PoSe2 [P-3m1]; Slack's formula on r2SCAN+D3's elastic constants; Slack-model lattice thermal conductivity κL at 300 K 3.6 W m⁻¹ K⁻¹